## Ca5 Ge2 P1 in #140
r2SCAN results
mean atoms-in-molecules (AIM) basin volume for Ca: 16.1 Å^3
mean atoms-in-molecules (AIM) basin volume for Ge: 37.7 Å^3
mean atoms-in-molecules (AIM) basin volume for P: 45.4 Å^3

## F4 O2 Te1 Tl2 in #12
r2SCAN+rVV10 results
mean atoms-in-molecules (AIM) basin volume for Tl: 26.4 Å^3
mean atoms-in-molecules (AIM) basin volume for Te: 8.5 Å^3
mean atoms-in-molecules (AIM) basin volume for O: 15.2 Å^3
mean atoms-in-molecules (AIM) basin volume for F: 13.7 Å^3

## Al3 Ir1 V12 in #47
r2SCAN results
mean atoms-in-molecules (AIM) basin volume for V: 12.6 Å^3
mean atoms-in-molecules (AIM) basin volume for Ir: 22.4 Å^3
mean atoms-in-molecules (AIM) basin volume for Al: 14.6 Å^3

## C₉H₁₂O₄ in #2
r2SCAN+rVV10 results
mean atoms-in-molecules (AIM) basin volume for C: 7.9 Å^3
mean atoms-in-molecules (AIM) basin volume for H: 5.9 Å^3
mean atoms-in-molecules (AIM) basin volume for O: 16.9 Å^3

## As2 Ni1 Pd1 Sr1 in #139
r2SCAN results
mean atoms-in-molecules (AIM) basin volume for Sr: 17.2 Å^3
mean atoms-in-molecules (AIM) basin volume for Ni: 13.8 Å^3
mean atoms-in-molecules (AIM) basin volume for Pd: 19.4 Å^3
mean atoms-in-molecules (AIM) basin volume for As: 20.7 Å^3

## Be1 I4 Zn1 in #23
r2SCAN+rVV10 results
mean atoms-in-molecules (AIM) basin volume for Zn: 15.4 Å^3
mean atoms-in-molecules (AIM) basin volume for Be: 2.7 Å^3
mean atoms-in-molecules (AIM) basin volume for I: 49.5 Å^3

## N1 Ru1 Zr3 in #63
r2SCAN results
mean atoms-in-molecules (AIM) basin volume for Zr: 14.8 Å^3
mean atoms-in-molecules (AIM) basin volume for Ru: 26.9 Å^3
mean atoms-in-molecules (AIM) basin volume for N: 12.6 Å^3

## Ag1 Cu1 Se1 in #62
r2SCAN results
mean atoms-in-molecules (AIM) basin volume for Ag: 19.4 Å^3
mean atoms-in-molecules (AIM) basin volume for Cu: 14.2 Å^3
mean atoms-in-molecules (AIM) basin volume for Se: 24.1 Å^3

## Al2 Au1 Hf6 in #189
r2SCAN results
mean atoms-in-molecules (AIM) basin volume for Hf: 18.7 Å^3
mean atoms-in-molecules (AIM) basin volume for Au: 26.3 Å^3
mean atoms-in-molecules (AIM) basin volume for Al: 22.5 Å^3

## Au6 In1 Ti2 in #12
r2SCAN results
mean atoms-in-molecules (AIM) basin volume for Ti: 10.2 Å^3
mean atoms-in-molecules (AIM) basin volume for Au: 20.4 Å^3
mean atoms-in-molecules (AIM) basin volume for In: 15.1 Å^3

## Cd1 F6 Rb2 Tl2 in #12
r2SCAN results
mean atoms-in-molecules (AIM) basin volume for Rb: 25.3 Å^3
mean atoms-in-molecules (AIM) basin volume for Tl: 31.0 Å^3
mean atoms-in-molecules (AIM) basin volume for Cd: 14.6 Å^3
mean atoms-in-molecules (AIM) basin volume for F: 16.5 Å^3

## Co3 Ni12 Pt1 in #123
r2SCAN results
mean atoms-in-molecules (AIM) basin volume for Co: 10.4 Å^3
mean atoms-in-molecules (AIM) basin volume for Ni: 10.6 Å^3
mean atoms-in-molecules (AIM) basin volume for Pt: 16.5 Å^3

## Ba3LaO4 in Pmn21
r2SCAN results
mean atoms-in-molecules (AIM) basin volume for Ba: 30.8 Å^3
mean atoms-in-molecules (AIM) basin volume for La: 23.1 Å^3
mean atoms-in-molecules (AIM) basin volume for O: 19.3 Å^3

## Nb5Ge2Sb in I4/mcm
r2SCAN results
mean atoms-in-molecules (AIM) basin volume for Nb: 16.2 Å^3
mean atoms-in-molecules (AIM) basin volume for Ge: 17.8 Å^3
mean atoms-in-molecules (AIM) basin volume for Sb: 24.0 Å^3

## Ac2 Mg1 S6 Ti1 in #12
r2SCAN results
mean atoms-in-molecules (AIM) basin volume for Mg: 5.4 Å^3
mean atoms-in-molecules (AIM) basin volume for Ac: 24.8 Å^3
mean atoms-in-molecules (AIM) basin volume for Ti: 8.7 Å^3
mean atoms-in-molecules (AIM) basin volume for S: 27.1 Å^3

## K3 O6 Sr2 Ta1 in #12
r2SCAN results
mean atoms-in-molecules (AIM) basin volume for K: 19.1 Å^3
mean atoms-in-molecules (AIM) basin volume for Sr: 16.9 Å^3
mean atoms-in-molecules (AIM) basin volume for Ta: 9.4 Å^3
mean atoms-in-molecules (AIM) basin volume for O: 16.0 Å^3

## C2 Ga1 P1 Zr4 in #187
r2SCAN results
mean atoms-in-molecules (AIM) basin volume for Zr: 13.3 Å^3
mean atoms-in-molecules (AIM) basin volume for Ga: 25.7 Å^3
mean atoms-in-molecules (AIM) basin volume for C: 15.3 Å^3
mean atoms-in-molecules (AIM) basin volume for P: 21.8 Å^3

## Co4 Ni8 Rh1 in #12
r2SCAN results
mean atoms-in-molecules (AIM) basin volume for Co: 10.4 Å^3
mean atoms-in-molecules (AIM) basin volume for Ni: 10.7 Å^3
mean atoms-in-molecules (AIM) basin volume for Rh: 14.3 Å^3

## Al3 Ni1 Si2 Y3 in #189
r2SCAN results
mean atoms-in-molecules (AIM) basin volume for Y: 15.4 Å^3
mean atoms-in-molecules (AIM) basin volume for Ni: 23.6 Å^3
mean atoms-in-molecules (AIM) basin volume for Al: 13.6 Å^3
mean atoms-in-molecules (AIM) basin volume for Si: 29.2 Å^3

## Bi2 N1 Sr4 in #65
r2SCAN+rVV10 results
mean atoms-in-molecules (AIM) basin volume for Sr: 20.8 Å^3
mean atoms-in-molecules (AIM) basin volume for Bi: 55.0 Å^3
mean atoms-in-molecules (AIM) basin volume for N: 19.9 Å^3

## Br6 Cl1 Rb1 in #1
r2SCAN+rVV10 results
mean atoms-in-molecules (AIM) basin volume for Rb: 28.9 Å^3
mean atoms-in-molecules (AIM) basin volume for Br: 35.8 Å^3
mean atoms-in-molecules (AIM) basin volume for Cl: 31.0 Å^3

## Au4 Mg1 Sc5 in #123
r2SCAN results
mean atoms-in-molecules (AIM) basin volume for Sc: 12.1 Å^3
mean atoms-in-molecules (AIM) basin volume for Mg: 20.8 Å^3
mean atoms-in-molecules (AIM) basin volume for Au: 29.5 Å^3

## Ag2TeI8 in C2/m
r2SCAN+rVV10 results
mean atoms-in-molecules (AIM) basin volume for Ag: 21.9 Å^3
mean atoms-in-molecules (AIM) basin volume for Te: 23.0 Å^3
mean atoms-in-molecules (AIM) basin volume for I: 46.0 Å^3

## Hg2 La3 in #139
r2SCAN results
mean atoms-in-molecules (AIM) basin volume for La: 29.0 Å^3
mean atoms-in-molecules (AIM) basin volume for Hg: 35.0 Å^3